DFT results

r²SCAN run on ZrTi4Cu (#123) finished: Im ε_inter at ħω = 0.5 eV = 85, Im ε_inter at ħω = 0.75 eV = 57, Im ε_inter at ħω = 1 eV = 50, Im ε_inter at ħω = 1.25 eV = 40, Im ε_inter at ħω = 1.5 eV = 34, Im ε_inter at ħω = 2 eV = 23
r²SCAN run on Sc2Zn3Ga4 (#64) finished: Im ε_inter at ħω = 3 eV = 18, Im ε_inter at ħω = 5 eV = 8.7
r²SCAN run on Ag6Al (#139) finished: Im ε_inter at ħω = 0.5 eV = 107, Im ε_inter at ħω = 0.75 eV = 57, Im ε_inter at ħω = 1 eV = 29, Im ε_inter at ħω = 1.25 eV = 13, Im ε_inter at ħω = 1.5 eV = 7.2, Im ε_inter at ħω = 2 eV = 8.1
r²SCAN run on TiFeCuAl (#216) finished: Im ε_inter at ħω = 3 eV = 16, Im ε_inter at ħω = 5 eV = 8.5
r²SCAN run on ScCrRh2 (P4/mmm) finished: Im ε_inter at ħω = 3 eV = 11, Im ε_inter at ħω = 5 eV = 14
r²SCAN run on Nb6AlTe (Pm-3) finished: Im ε_inter at ħω = 3 eV = 24, Im ε_inter at ħω = 5 eV = 10
r²SCAN run on Mg4Ni5Sn6 (#160) finished: Im ε_inter at ħω = 0.5 eV = 66, Im ε_inter at ħω = 0.75 eV = 23, Im ε_inter at ħω = 1 eV = 12, Im ε_inter at ħω = 1.25 eV = 7.6, Im ε_inter at ħω = 1.5 eV = 7.9, Im ε_inter at ħω = 2 eV = 13
r²SCAN run on Mn2Co2Ir2AlSi (P-4m2) finished: Im ε_inter at ħω = 3 eV = 20, Im ε_inter at ħω = 5 eV = 11
r²SCAN run on YRuGa4 (#51) finished: Im ε_inter at ħω = 3 eV = 17, Im ε_inter at ħω = 5 eV = 12
r²SCAN run on La2Cu5Zn (#63) finished: Im ε_inter at ħω = 0.5 eV = 119, Im ε_inter at ħω = 0.75 eV = 65, Im ε_inter at ħω = 1 eV = 46, Im ε_inter at ħω = 1.25 eV = 31, Im ε_inter at ħω = 1.5 eV = 23, Im ε_inter at ħω = 2 eV = 12
r²SCAN run on Mg2Pd2Sn (Immm) finished: Im ε_inter at ħω = 3 eV = 12, Im ε_inter at ħω = 5 eV = 5.4
r²SCAN run on Zr2NbAl (#123) finished: Im ε_inter at ħω = 3 eV = 18, Im ε_inter at ħω = 5 eV = 9.1